KCaTa2O6 (space group Pmn21)
functional: r2SCAN
least plasma energy over polarisations: 3.64 eV
ratio of the second-greatest to the greatest of the three principal plasma energies: 0.98
share of sunlight that a flat surface absorbs: 53 %
transmittance of daylight through a film 10 nm thick: 97 %
plasmonic quality −ε1/ε2 at 633 nm: 0.00
reflectance at 633 nm: 4 %

Pnnm InS(100) on P-4m2 Ga2AsP(100) [zincblende (110)]
functional: r²SCAN+rVV10 with HSE06 band edges
valence offset (film less substrate): -1.54 eV
conduction offset (film less substrate): -1.41 eV

NaAg$_2$AcCl$_6$ (space group R3, no. 146)
functional: r²SCAN+rVV10
energy above hull: 87 meV/atom
cohesive energy: 3.71 eV/atom
density: 4.23 g/cm³
formation energy with spin-orbit coupling: -1.793 eV/atom

Zn$_3$In$_4$Te$_9$ (space group C2, no. 5)
functional: r²SCAN+rVV10
magnetic moment: 0.00 μB/atom

PdSn$_4$Te$_4$ (space group R3m, no. 160)
functional: r²SCAN+rVV10
volume: 30.9 Å³/atom

Ag$_6$F$_5$ (space group C2/m, no. 12)
functional: r2SCAN
absorption of a small sphere in water (400 to 700 nm): 16 μm²/μm³
absorption of a small sphere in water (700 to 1350 nm): 7.2 μm²/μm³

zinc-blende aluminium phosphide, -1.5% isotropic strain within the (111) plane
functional: PBEsol
lowest optical phonon at the zone centre (negative if imaginary): 442.8 cm⁻¹
mean electronic relative permittivity: 8.293
mean lattice thermal conductivity at 300 K: 84.38 W/(m K)
lattice thermal conductivity across the c axis at 300 K: 84.01 W/(m K)
lattice thermal conductivity along the c axis at 300 K: 85.14 W/(m K)
mean lattice thermal conductivity at 300 K with a single isotope of each element: 84.38 W/(m K)
observed: unstrained AlP (F-43m): thermal conductivity 0.9 W/(cm K) (300 K); unstrained AlP (cubic, F-43m): electronic permittivity 7.4; unstrained AlP (sphalerite, F-43m): thermal conductivity 92 W/(m K) (300 K); unstrained AlP (zincblende, F-43m): thermal conductivity 0.9 W/(cm K)

SnSb$_2$Te$_4$/In2Se3-oct bilayer
functional: r²SCAN+rVV10 with HSE06 band edges
remark: unreliable, as it has next to no gap
electron barrier from the lower sheet into the upper: 0.776 eV

Ca2SnBi5 (space group Cmmm)
functional: r²SCAN+rVV10
unscreened plasma energy of free electrons: 6.35 eV
least unscreened plasma energy over polarisations: 6.29 eV
lowest plasmon: 13.32 eV
plasmonic quality −ε1/ε2 at 633 nm: 1.5
sunlight absorbed by an opaque piece: 21 %
daylight through a 10 nm film: 24 %

Fm-3m Al(111) on R-3m YOF(0001)
functional: r²SCAN+rVV10
shortest distance across: 1.92 Å
interface dipole: 0.87 eV

nalipoite (NaLi$_2$PO$_4$)
functional: r2SCAN
electron Frohlich coupling: 2.99
electron polaron binding: 202 meV
electron polaron mass: 1.1 m_e
mean longitudinal polar phonon: 65 meV

V$_2$Mo$_5$Cr (space group Pbam, no. 55)
functional: r2SCAN
states at the Fermi level: 0.44 per eV per atom